1L-WSSe (Se side down) supported on WSi2(110) was studied in r2SCAN+rVV10, where its unrelaxed work of separation equals 0.566 J/m², its spacing equals 3.08 Å, its work function of the contact equals 4.36 eV and its change of vacuum level on adding the sheet equals 0.405 eV.
Within r2SCAN+rVV10, monolayer MoSSe (S side down) on HfTe2 is found to have a unrelaxed work of separation of 0.266 J/m², a spacing of 3.487 Å, a work function of the contact of 4.884 eV and a change of vacuum level on adding the sheet of -0.679 eV.
1L-GaTe supported on V(110) was studied in r2SCAN+rVV10, where its unrelaxed work of separation equals 1.389 J/m², its spacing equals 2.458 Å, its work function of the contact equals 5.059 eV and its change of vacuum level on adding the sheet equals -0.898 eV.
Within r2SCAN+rVV10, 1L-ZrS2 supported on PdBi2 is found to have a unrelaxed work of separation of 0.441 J/m², a spacing of 3.17 Å, a work function of the contact of 3.81 eV and a change of vacuum level on adding the sheet of 1.46 eV.
Within r2SCAN+rVV10, 1L-PbI2 supported on Td-WTe2 is found to have a unrelaxed work of separation of 0.196 J/m², a spacing of 3.573 Å, a work function of the contact of 4.589 eV and a change of vacuum level on adding the sheet of -0.029 eV.
Within r2SCAN+rVV10, 1L-MoSSe (S side down) supported on TiC(100) is found to have a unrelaxed work of separation of 0.482 J/m², a spacing of 3.01 Å, a work function of the contact of 4.67 eV and a change of vacuum level on adding the sheet of -0.623 eV.
1L-MoTe2 supported on Pd(110) was studied in r2SCAN+rVV10, where its unrelaxed work of separation equals 1.70 J/m², its spacing equals 2.22 Å and its work function of the contact equals 4.80 eV.
monolayer Bi2Te3 on Sb(0001) was studied in r2SCAN+rVV10, where its unrelaxed work of separation equals 0.406 J/m², its spacing equals 2.565 Å, its work function of the contact equals 4.393 eV and its change of vacuum level on adding the sheet equals -0.013 eV.
Within r2SCAN+rVV10, 1L-PtSe2 supported on Ti2CCl2 is found to have a unrelaxed work of separation of 0.241 J/m², a spacing of 3.44 Å, a work function of the contact of 4.64 eV and a change of vacuum level on adding the sheet of 0.126 eV.
Within r2SCAN+rVV10, 1L-PbI2 supported on HfN(100) (remark: the sheet didn't stay whole) is found to have a unrelaxed work of separation of 1.627 J/m², a spacing of 3.013 Å, a work function of the contact of 2.297 eV and a change of vacuum level on adding the sheet of 1.872 eV.
Within r2SCAN+rVV10, 1L-antimonene supported on Zr(10-10) (remark: the sheet didn't stay whole) is found to have a unrelaxed work of separation of 5.25 J/m², a spacing of 1.24 Å, a work function of the contact of 3.70 eV and a change of vacuum level on adding the sheet of 0.809 eV.
1L-GeS supported on TiN(110) was studied in r2SCAN+rVV10 (remark: the sheet didn't stay whole), where its unrelaxed work of separation equals 3.04 J/m², its spacing equals 2.06 Å, its work function of the contact equals 3.06 eV and its change of vacuum level on adding the sheet equals 1.50 eV.
Within r2SCAN+rVV10, monolayer WSSe (S side down) on IrO2(110) is found to have a unrelaxed work of separation of 0.652 J/m², a spacing of 2.06 Å, a work function of the contact of 6.06 eV and a change of vacuum level on adding the sheet of -1.47 eV.
Within r2SCAN+rVV10, 1L-GeSe supported on Ir(100) (remark: the sheet didn't stay whole) is found to have a unrelaxed work of separation of 3.649 J/m², a work function of the contact of 5.743 eV and a change of vacuum level on adding the sheet of -1.754 eV.
1L-BiOBr supported on Bi(01-12) was studied in r2SCAN+rVV10, where its unrelaxed work of separation equals 0.251 J/m², its spacing equals 3.63 Å, its work function of the contact equals 4.28 eV and its change of vacuum level on adding the sheet equals 0.269 eV.
1L-MoS2 supported on Ti(10-10) was studied in r2SCAN+rVV10 (remark: the sheet didn't stay whole), where its unrelaxed work of separation equals 5.34 J/m², its spacing equals 1.44 Å, its work function of the contact equals 3.80 eV and its change of vacuum level on adding the sheet equals 1.41 eV.
Within r2SCAN+rVV10, 1L-MoTe2 supported on TiN(100) is found to have a unrelaxed work of separation of 0.812 J/m², a spacing of 3.04 Å, a work function of the contact of 2.856 eV and a change of vacuum level on adding the sheet of 1.017 eV.
Within r2SCAN+rVV10, 1L-PdS2 supported on TiS2 is found to have a unrelaxed work of separation of 0.280 J/m², a spacing of 3.07 Å, a work function of the contact of 5.95 eV and a change of vacuum level on adding the sheet of -0.370 eV.